[r²SCAN+rVV10 shifted to the HSE06 gap] YPTeSe3 in P-1: RI at 589 nm (15° from the c axis) = 2.97, refractive index at 589 nm for light polarized at 12° to b = 3.10, principal refractive index at 589 nm (axis close to the bc-plane normal) = 3.22